DFT results

tetragonal SrAu$_2$Si$_2$ [#129]
functional: r²SCAN
calculated band gap with spin-orbit coupling: 0.00 eV

triclinic CdAl$_2$Te$_3$Se [#1]
functional: r²SCAN+rVV10
energy above hull: 11 meV/atom
cohesive energy: 3.36 eV/atom
density: 4.87 g/cm³
formation energy with spin-orbit coupling: -0.636 eV/atom

orthorhombic MnFeAl$_2$ [#47]
functional: r²SCAN
density: 5.16 g/cm³
energy above competing phases: 29 meV/atom
cohesive energy: 4.03 eV/atom
states at Fermi level: 0.40 per eV per atom

tetragonal SrAu$_2$Al$_2$ [#129]
functional: r²SCAN
percent change of axes for 1 percent of volume (a): 0.37
percent change of axes for 1 percent of volume (c): 0.26

Ba5Zn4Ga [P4/mmm]
functional: r²SCAN
remark: metallic, and in good metals electrons carry most of the heat
bulk over shear modulus: 1.44
longitudinal sound speed: 3.04 km/s
transverse sound speed: 1.82 km/s
mean sound speed: 2.02 km/s
Debye temperature: 186 K
minimum lattice thermal conductivity: 0.36 W/(m K)

Ba2PbB6O12 [R-3c]
functional: r²SCAN
rms displacement along one axis at 0 K (Ba): 0.040 Å
rms displacement along one axis at 0 K (Pb): 0.036 Å
rms displacement along one axis at 0 K (B): 0.059 Å
rms displacement along one axis at 0 K (O): 0.066 Å

GaAl4P5 [Imm2], electrons
functional: HSE06 with spin–orbit coupling
highest power factor over relaxation time (300 K): 8.4 ×10¹⁰ W/(m K² s)
highest power factor over relaxation time (600 K): 23 ×10¹⁰ W/(m K² s)
highest power factor over relaxation time (900 K): 45 ×10¹⁰ W/(m K² s)

monoclinic ordered Zr$_{0.5}$Ti$_{0.5}$Se$_2$ [#12], neutral Ti-on-Zr antisite, vs. pure elements, 36 atoms/cell
functional: HSE06+D3(BJ)
remark: doubtful: it includes the strain energy of another functional's geometry
defect formation energy: 0.94 eV

3R-copper aluminum oxide, -1% biaxial strain parallel to (11$\bar{2}$0)
functional: DD-RSH-CAM
calculated band gap: 4.36 eV

SrMg2BiSb [P3m1], holes
functional: r²SCAN with spin–orbit coupling
remark: The undoped crystal's own electrons and holes change the coefficient by 10 μV/K or more up to 10¹⁸ per cm³ at 900 K, and the second set's often at heavier doping and lower temperature too. Those values hang on the gap, and on giving electrons and holes the same relaxation time. r2SCAN usually makes a gap too narrow. HSE06 gives these bands a gap of 0.86 eV
Seebeck coefficient at 600 K (doping 1e+18 per cm³): 481 μV/K
Seebeck coefficient at 600 K (doping 1e+19 per cm³): 293 μV/K
Seebeck coefficient at 600 K (doping 1e+20 per cm³): 136 μV/K

In2Ga2Se3Te [R3m]
functional: r²SCAN+D3(BJ)
lowest optical phonon at the zone centre (negative if imaginary): 17.74 cm⁻¹

triclinic GaSbO$_4$·H$_2$O [#2]
functional: r²SCAN
volume: 10.8 Å³ per atom

monoclinic Sc$_6$As$_2$Te$_3$Se [#12]
functional: r²SCAN
interband ε2 (3 eV): 6.7
interband ε2 (5 eV): 8.8

K3Ce3US8 [R-3m]
functional: r²SCAN+rVV10
energy above hull: 31 meV/atom
cohesive energy: 5.15 eV/atom
density: 3.87 g/cm³
formation energy with spin-orbit coupling: -2.061 eV/atom

orthorhombic SrUS$_3$ [#62]
functional: r²SCAN
energy of formation: -2.09 eV per atom

orthorhombic Cu$_2$CdGeS$_2$Se$_2$ [#42]
functional: r²SCAN
lowest optical phonon at the zone centre (negative if imaginary): 52.37 cm⁻¹

P63/mmc Ti2InN(0001) on R-3m Bi2Se3(0001), fit 2
functional: r²SCAN+rVV10
shortest distance across: 2.48 Å
interface dipole: 0.0882 eV

rhombohedral HgMoF$_6$ [#166]
functional: HSE06+BSE
binding energy of the lowest direct exciton: 0.280 eV
energy of the lowest bright exciton: 0.471 eV

monoclinic Zr$_2$TeO$_6$ [#14]
functional: HSEsol
calculated least direct gap: 4.55 eV
density: 6.09 g/cm³
energy above competing phases: 35 meV/atom

tetragonal SrCu$_2$As$_2$ [#139]
functional: r²SCAN
width of hyperbolic range: 0.48 eV
mean interband ε2 from 800 to 2500 nm: 22

rhombohedral Sn$_2$TaZrO$_6$ [#160]
functional: OFR2
energy of formation: -2.25 eV per atom

zircon-type terbium vanadate, 300 K
functional: r²SCAN
frequency below which heat is carried (50%): 64 cm-1
frequency below which heat is carried (90%): 163 cm-1

film of monoclinic Ba$_3$As$_{14}$(001) on cubic KI(100)
functional: r²SCAN+rVV10 with HSE06 band edges
valence offset (film less substrate): 0.02 eV
conduction offset (film less substrate): -2.93 eV

monoclinic CaCdInCl$_5$ [#15]
functional: r²SCAN+rVV10
electrons per atom (filled shells, Cd 4d): 10
band centre from the valence band top (filled shells, Cd 4d): -7.78 eV
electrons per atom (filled shells, In 5s): 2.0
band centre from the valence band top (filled shells, In 5s): -1.77 eV
electrons per atom (filled shells, In 5p): 0.7
electrons per atom (filled shells, Cl 3p): 5.7